We ran PBEsol on BaGaAlTe4 (P4/nbm, tetragonal) and found that its unit cell volume is 472.4 Å³ and its number of atoms in the cell is 14.